Calculated properties

Crystal	Symmetry	Theory	Mean Bader charge (Rb) [e]	Mean Bader charge (Ca) [e]	Mean Bader charge (Cd) [e]	Mean Bader charge (S) [e]
monoclinic Rb2CaCd2S4	C2/m, No. 12	r²SCAN+rVV10	0.82	1.52	0.81	-1.19